Simulation summary

## omega-WB2
revTPSS results
cell volume (12 atoms): 108.5 Å³

## rock-salt PbS [Fm-3m]
PET-MAD-S 1.6 (machine-learned potential) results
unit cell volume (8 atoms): 214.3 Å³